DFT results

r²SCAN+U run on O4VW in I41md finished: V spin moment magnitude (with SOC) = 1.55 μB, W spin moment magnitude (with SOC) = 0.49 μB, total spin moment (SOC included) = 2.98 μB per formula unit
DFT (r2SCAN) run on IrMn3Sc2 in C2/m finished: Sc spin moment magnitude (with SOC) = 0.24 μB, total spin moment (SOC included) = 2.34 μB per formula unit
r²SCAN+rVV10 run on BiCeK2S4 in P2/m finished: Ce spin moment magnitude (with SOC) = 0.98 μB, total spin moment (SOC included) = 0.99 μB per formula unit
DFT (r2SCAN) run on TaV2Ga2 in P4/mbm finished: V spin moment magnitude (with SOC) = 0.72 μB
r²SCAN+rVV10 run on AgCl6LiNp in P-31c finished: Np spin moment magnitude (with SOC) = 2.72 μB
r²SCAN+U run on Cr2O6SnSr in R3 finished: Cr spin moment magnitude (with SOC) = 2.41 μB
DFT (r2SCAN) run on Au5Sc4Ti in P4/mmm finished: Ti spin moment magnitude (with SOC) = 1.02 μB, total spin moment (SOC included) = 1.46 μB per formula unit
DFT (r2SCAN) run on CrFeIr6 in P-6m2 finished: Cr spin moment magnitude (with SOC) = 1.98 μB, Fe spin moment magnitude (with SOC) = 3.14 μB, total spin moment (SOC included) = 0.90 μB per formula unit
DFT (r2SCAN) run on B2CrMn5W2 in P4/mbm finished: Cr spin moment magnitude (with SOC) = 1.72 μB
r²SCAN+U run on F7Fr2U in C2/c finished: U spin moment magnitude (with SOC) = 0.80 μB
DFT (r2SCAN) run on Ag2La5Sb in I4/mcm finished: La spin moment magnitude (with SOC) = 0.13 μB, total spin moment (SOC included) = 1.58 μB per formula unit
DFT (r2SCAN) run on PbPa2MoO8 in Cmmm finished: Mo spin moment magnitude (with SOC) = 1.05 μB
r²SCAN+rVV10 run on SnTe4V in C2/m finished: V spin moment magnitude (with SOC) = 1.79 μB
r²SCAN+U run on GeKO5Pu in C2/c finished: Pu spin moment magnitude (with SOC) = 2.55 μB, total spin moment (SOC included) = 2.85 μB per formula unit
r²SCAN+rVV10 run on CrS3Sn in P21/m finished: Cr spin moment magnitude (with SOC) = 2.80 μB
r²SCAN+U run on Cl6CsPuSn in P312 finished: Pu spin moment magnitude (with SOC) = 4.56 μB, total spin moment (SOC included) = 4.85 μB per formula unit